Simulation summary

Task: estimate the N12 result for ScHfCu in P4/nmm.
Answer: unit cell volume (Z = 2) 112.4 Å³

Q: What does r²SCAN give for In3Rh4Y in R-3m, No. 166?
A: The unit cell volume (hexagonal axes) is 413.5 Å³, the number of atoms in the cell is 24 and the volume per atom is 17.23 Å³.

Task: estimate the r²SCAN result for PdV3C in C2/m, No. 12.
Answer: unit cell volume (Z = 4) 246.4 Å³

Task: estimate the HSE result for HfPtZn2 in Fm-3m.
Answer: unit cell volume 248.6 Å³ and number of atoms in the cell 16

Task: estimate the MACE-MPA-0 (machine-learned potential) result for InZn2Sb2 in I4/mmm, No. 139.
Answer: unit cell volume 256.6 Å³, number of formula units Z 2 and volume per atom 25.66 Å³

Task: estimate the PET-MAD-S 1.6 (machine-learned potential) result for Cu8Rh in I4/mmm, No. 139.
Answer: unit cell volume (Z = 2) 212.4 Å³

Task: estimate the GGA-PBEsol result for Ni2La2Si in Cmcm, No. 63.
Answer: unit cell volume 418.6 Å³, number of formula units Z 4 and volume per atom 20.93 Å³

Q: What does rVV10 give for 1T-PtTe2?
A: The unit cell volume (3 atoms) is 79.81 Å³ and the volume per atom is 26.60 Å³.

Task: estimate the GGA-PBE result for ordered In0.5GaAl0.5Se3 in R3, No. 146.
Answer: unit cell volume (hexagonal axes, 30 atoms) 692.3 Å³

Task: estimate the PBE+D3(BJ) result for Cd2SSe in R3m.
Answer: unit cell volume (hexagonal axes) 322.9 Å³ and number of atoms in the cell 12

Q: What does SevenNet-0 (machine-learned potential) give for ordered Sc0.6In0.2Al0.2N in R3m, No. 160?
A: The unit cell volume (hexagonal axes) is 333.1 Å³ and the number of atoms in the cell is 30.

Q: What does GGA-PBE give for Ru2V3Nb3 in R3m, No. 160?
A: The unit cell volume (hexagonal axes) is 364.3 Å³, the number of atoms in the cell is 24 and the volume per atom is 15.18 Å³.